{"formula": "Ga1 Mn5 V4", "sg": "P4/mmm, tetragonal", "xc": "r²SCAN", "3d orbital population per V atom (occupied states)": 3.9, "V 3d-band center vs. EF (occupied states) [eV]": -1.87, "3d orbital population per Mn atom (occupied states)": 5.7, "Mn 3d-band center vs. EF (occupied states) [eV]": -2.65, "4s orbital population per Ga atom (occupied states)": 1.2, "Ga 4s-band center vs. EF (occupied states) [eV]": -7.50}
{"formula": "Ibam SiSe2 (110) on a Pm-3m LaAlO3 (110) substrate", "xc": "r2SCAN+rVV10 with HSE06 band edges", "barrier height for holes going from the film to the substrate [eV]": 0.694, "barrier height for electrons going from the substrate to the film [eV]": -1.52}